With DFT-r2SCAN, we obtain for a chemically disordered alloy of WMoB (W content 50%) in I4_1/amd an E_f of -0.5 eV atom⁻¹. With DFT-r2SCAN, we obtain for Co2Mn in I4/mmm a worst-axis ρ_0λ of 13.1 ×10⁻¹⁶ Ω m² and a transport spin polarization of 77 %. Calculations on a film of trigonal Ag2F (01-11) on fcc Ni (100) with r²SCAN+rVV10 yield a work of separation of 2.28 J/m2, a shortest distance across the interface of 2.03 angstrom and a work function difference (Ag2F minus Ni) of -0.24 eV. Calculations on Na3SnF7 in Cm with G0W0 from r²SCAN yield a calculated E_g^G₀W₀ of 9.58 eV.